Calculated properties

r²SCAN run on Hf₂V₂Rh [I4/mmm, no. 139] finished: bandgap calculated with spin–orbit coupling (SOC) = 0.00 eV
r²SCAN run on Sc₆CuZn₅ [Cmmm, no. 65] finished: compression modulus = 84 GPa